DFT results

Crystal; Space group; Functional; Zero-frequency NLO coefficient d for co-polarized fields, maximized over direction [pm/V]; Powder d_eff in the static limit [pm/V]
monoclinic Sr2(C2HO4)2(C2O4)·2H2O; No. 14; the static χ⁽²⁾, static, by perturbation theory; 0.00; 0.00